First-principles data

formula & symmetry & case & theory & remark & result \\
\hline
PbC$_{10}$N$_{2}$H$_{8}$Br$_{2}$ & C2/m, no. 12 & - & r2SCAN+rVV10 & - & H–C nearest-neighbor distance 1.08 Å; N–C nearest-neighbor distance 1.34 Å; d$_{NN}$(C–C) 1.38 Å; N–Pb nearest-neighbor distance 2.66 Å; H–Br nearest-neighbor distance 2.81 Å \\
CaCu$_{3}$Si$_{2}$ & C2/m, no. 12 & - & DFT-r2SCAN & - & ρλ product along the least favorable axis 20.2 ×10⁻¹⁶ Ω m² \\
Cd4O3(OH)2 & P-3m1 & - & r2SCAN+D4 & - & shear modulus 39 GPa; E 102 GPa \\
2H-GaAs & - & Ga interstitial, in the growth regime where the defect forms most readily & r2SCAN with HSE06 band edges & further charges may be stable & E$_{form}$ at the VBM (q = +1) 1.63 eV; E$_{form}$ at the VBM (q = 0) 2.96 eV \\
CdI2-type ZrTe$_{2}$ & - & Ti dopant on a Zr site, substitution level 1/9 & PET-MAD-S 1.6 (machine-learned potential) & doubtful: it includes the strain energy of another functional's geometry & substitutional energy 0.87 eV \\
BaHfSe3 & P63/mmc & - & r2SCAN+rVV10 & - & principal component of the electric field gradient at the barium site 5.29 ×10²¹ V/m²; Ba quadrupolar asymmetry parameter η$_{Q}$ 0.00; Ba quadrupolar coupling constant C$_{Q}$ (absolute value) 30.2 MHz; highest ν$_{NQR}$(Ba) 15.1 MHz; principal component of the electric field gradient at the hafnium site -13.1 ×10²¹ V/m²; Hf quadrupolar asymmetry parameter η$_{Q}$ 0.00 \\
Ag2HgSnSeS3 & Cm, #8 & - & r2SCAN + SOC & The undoped crystal's own electrons and holes change the coefficient by 10 μV/K or more up to 10¹⁸ per cm³ at 300 K, up to 10¹⁹ at 600 K and up to 10²⁰ at 900 K, and the second set's often at heavier doping and lower temperature too. Those values, of which some even have their sign reversed, hang on the gap, and on giving electrons and holes the same relaxation time. r2SCAN usually makes a gap too narrow. HSE06 gives these bands a gap of 0.83 eV & undoped Seebeck coefficient along the third-best conducting direction at 300 K -288 μV/K; undoped Seebeck coefficient along the third-best conducting direction at 600 K -151 μV/K; undoped Seebeck coefficient along the third-best conducting direction at 900 K -114 μV/K \\
Ta$_{0.84}$Al$_{0.16}$O$_{x}$ glass & - & - & r2SCAN+rVV10 & a learned potential made the glass & harmonic specific heat at 100 K 0.132 J/(g K); harmonic specific heat at 150 K 0.195 J/(g K); harmonic specific heat at 200 K 0.245 J/(g K); harmonic specific heat at 250 K 0.283 J/(g K); harmonic specific heat at 300 K 0.312 J/(g K); harmonic specific heat at 400 K 0.351 J/(g K) \\
TiOsFeAl & F$\bar{4}$3m, no. 216 & - & DFT-PBEsol & - & formation energy -0.52 eV per atom \\
distorted infinite-layer CaFeO$_{2}$ & - & - & r2SCAN+U and HSE06 & - & optical permittivity ε$_{opt}$ 4.43; ionic dielectric constant 8.12; refractive index n 2.10; Δn 0.081; normal-incidence reflectance below the band gap 0.127; clamped-ion polarisability 6.53 Å³ per formula unit \\
C$_{8}$H$_{18}$Cl$_{2}$Cu$_{2}$S$_{2}$ & P2$_{1}$/c, no. 14 & - & r2SCAN+rVV10 & - & hole effective mass along the b axis 2.9 m_0; valence-band hole effective mass at an angle of 11° to c 5.2 m_0; valence-band hole effective mass at an angle of 11° to the reciprocal axis a* 6.1 m_0 \\
LaHO$_{2}$ & P2$_{1}$/m, no. 11 & - & DFT-r2SCAN & - & average distance from the O site to the atoms in its nearest-neighbour shell 2.131 Å \\
C54 TiGe$_{2}$ & Fddd, no. 70 & - & DFT-r2SCAN & - & ħω_p 5.0 eV; root-mean-square Fermi velocity 0.69 ×10⁶ m/s; ħω_ln 20 meV; λ-weighted rms phonon frequency √⟨ω²⟩ 24 meV; λ⟨ω²⟩ 170 meV²; phonon energy at which the cumulative electron-phonon coupling λ(ω) reaches half its total 21 meV \\
ZnSe & P6$_{3}$mc, no. 186 & under uniaxial strain of -2.4% in the [11$\bar{2}$0] direction & DFT-r2SCAN & - & energy relative to the unstrained structure 3.479 meV atom⁻¹; applied uniaxial stress (σ > 0 for tension) -2.070 GPa \\
Ti3W2O12 & Pbcn & - & DFT-r2SCAN & - & elastic modulus c$_{44}$ 39.8 GPa; elastic modulus c$_{55}$ 25.3 GPa; elastic modulus c$_{66}$ 27.1 GPa \\
Ba$_{4}$Fe$_{3}$Se$_{10}$ & P2$_{1}$/c, no. 14 & - & DFT-r2SCAN & - & Néel temperature 79 K; mean-field critical temperature 384 K; paramagnetic Curie–Weiss temperature 163 K; magnon energy bandwidth 84 meV \\
CoTe$_{3}$ (110) & Im$\bar{3}$, no. 204 & - & r2SCAN+rVV10 & - & surface energy σ 0.38 J m-2 \\
WMoS$_{4}$ & Pmma, no. 51 & temperature: 300, carriers: electrons, doping: 19 & AMSET in r2SCAN with spin-orbit coupling & - & n-type Seebeck coefficient S (10¹⁹ cm⁻³, 300 K, AMSET) -386 μV/K \\
BeNbOsGa & F$\bar{4}$3m, no. 216 & - & DFT-PBEsol & - & formation energy -0.16 eV per atom \\
CoRh2Al3 & P4/mmm & - & DFT-r2SCAN & - & compression modulus 205 GPa \\
Si$_{0.88}$Al$_{0.12}$O$_{x}$ glass & - & - & r2SCAN+rVV10 & a learned potential made the glass; the cells have voids; this method failed its lab check; its conductivities tend to be low & κ$_{AF}$ at 600 K 1.14 W m⁻¹ K⁻¹ \\
Hf$_{2}$TiAgC & P4/mmm, no. 123 & - & DFT-r2SCAN & - & Fermi-level DOS including spin-orbit effects 0.41 per eV per atom \\
SrSi$_{7}$N$_{10}$ & Pc, no. 7 & O dopant on a N site, Wyckoff position 2a (0.2, 0.16, 0.33) & r2SCAN with HSE06 band edges & - & (-/+) defect level above the top of the valence band 3.93 eV; (-/+) defect level below the bottom of the conduction band 1.40 eV \\
YbCuGa$_{3}$ (112) & C2/m, no. 12 & Cu-terminated, with Ga beneath & DFT-r2SCAN & - & work function φ 4.06 eV \\